Q: What does r²SCAN+rVV10 shifted to the HSE06 gap give for In$_2$SnSe$_3$ [P2$_1$/m]?
A: The computed blueshift of the absorption onset from the bandgap is 0.12 eV, the direct absorption onset at α = 10 μm⁻¹ is 1.44 eV, the absorption coefficient at 589 nm from direct transitions is 24 per μm and the ideal solar cell efficiency for a 0.5 μm thick absorber with direct absorption only is 24.4 %.

As measured, LiCaAlF6 (P-31c) has a density of 2.99 g/cm³ (trigonal, 300 K).
Q: What does r²SCAN give for colquiriite LiCaAlF$_6$?
A: The energy above the hull (EAH) is 0.0 meV per atom, the atomization energy per atom is 5.26 eV atom⁻¹ and the density is 3.00 g/cc.

Task: estimate the r²SCAN+U result for Ni3Mo2O8(TeO3) [C2/m] (at 300 K).
Answer: 3rd-order/2nd-order force ratio in percent for thermal displacements with classical statistics 14, four-phonon scattering as a percentage of all scattering of heat-carrying phonons 5 and percentage of lattice thermal conductivity from wave-like tunnelling 8

Task: estimate the mBJ result for K$_6$OSI$_2$ [Fm$\bar{3}$m].
Answer: computed minimum direct band gap 3.413 eV